First-principles data

| Crystal | Symmetry | Functional | Result |
|---|---|---|---|
| Cu<sub>4</sub>TeSe<sub>2</sub>S | I-4, tetragonal | DFT-r2SCAN | modulus of elasticity in shear 13.7 GPa; elastic modulus 38.8 GPa; lateral contraction ratio ν 0.42; ρ<sub>calc</sub> 5.81 g/cc; hydrostatic bulk modulus 76.9 GPa; Ranganathan–Ostoja-Starzewski anisotropy index 1.6 |
| Sr2MgAu3As4 | P-4m2 | DFT-r2SCAN | DOS at E<sub>F</sub> with SOC 0.15 per eV per atom |